First-principles data

When TlCu3Co4O12 in Im-3 is calculated with r2SCAN+U, the mean electron effective mass is 2.80 m_e. We ran r2SCAN+rVV10 on K₂NaHTe in P4/mmm, tetragonal and found that its hole mass (in the ab plane) is 5.2 m_e and its hole mass (along c) is 0.38 m_e. We ran DFT-r2SCAN on Zn₃GaAl in C2/m, monoclinic and found that its resistivity times mean free path along worst axis is 12.8 ×10⁻¹⁶ Ω m². When Zn2SnF6 in P-31m is calculated with DFT-r2SCAN, the energy above hull is 48 meV/atom, the cohesive energy is 3.76 eV/atom, the density is 4.80 g/cm³ and the formation energy with spin-orbit coupling is -2.476 eV/atom. We ran DFT-r2SCAN on ScRhPdPt in Pmmm, orthorhombic and found that its field gradient Vzz (Sc) is -0.62 ×10²¹ V/m², its field gradient's asymmetry (Sc) is 0.53, its quadrupole coupling size (Sc) is 3.31 MHz, its highest NQR line (Sc) is 0.688 MHz, its field gradient Vzz (Rh) is -3.98 ×10²¹ V/m² and its field gradient's asymmetry (Rh) is 0.25. When BaCa₅Zn₆ in Cmmm, orthorhombic is calculated with DFT-r2SCAN, the formation energy is -0.2 eV/atom. We ran DFT-HSE06 on DyTm₅N₆ in C2/m, monoclinic (remark: 4f levels left out) and found that its calculated least direct gap is 1.50 eV. When LaPdPb2 in Cmcm is calculated with DFT-r2SCAN, the volume is 27 Å³/atom. When CsO₂I in C2/c, monoclinic is calculated with DFT-PBEsol, the mean distance from the Cs site to its 6 nearest neighbours is 3.137 Å. We ran r2SCAN+U on BeVSi₂O₆ in C2/c, monoclinic and found that its energy above hull is 40 meV/atom and its density is 3.36 g/cm³. We ran r2SCAN+rVV10 on LiInGaCl₅ in C2/c, monoclinic and found that its electrons per atom (filled shells, Cl 3p) is 5.5 and its band centre from the valence band top (filled shells, Cl 3p) is -2.91 eV. When BaSi(AsO₄)₂ in C2/m, monoclinic is calculated with DFT-r2SCAN, the field gradient Vzz (Ba) is -12.5 ×10²¹ V/m², the field gradient's asymmetry (Ba) is 0.21, the quadrupole coupling size (Ba) is 71.3 MHz, the highest NQR line (Ba) is 35.9 MHz, the field gradient Vzz (Si) is -1.39 ×10²¹ V/m² and the field gradient's asymmetry (Si) is 0.33. When CoFeAlO₄ in P4₁, tetragonal is calculated with DFT-r2SCAN, the mean spins with what they induce (Co) is 2.77 μB and the mean spins with what they induce (Fe) is 4.77 μB. When the (110) facet of Y₄TaN₅ in I4, tetragonal (10.5 Å thick film) is calculated with DFT-r2SCAN, the surface energy is 1.9 J/m2. When KMgPO₄ in P2₁/c, monoclinic is calculated with BLYP, the volume is 16 Å³/atom. We ran DFT-HSE06 on K₃MnCl₅ in I4/mcm, tetragonal and found that its sizes of the largest moments within atomic spheres (Mn) is 4.30 μB.